First-principles data

* interface between crystalline Hf₃VN₄ and HfO₂, interfacial oxygen 7 nm⁻²: r2SCAN (remark: a learned potential made the glass; this method failed its lab check) effective work function 4.570 eV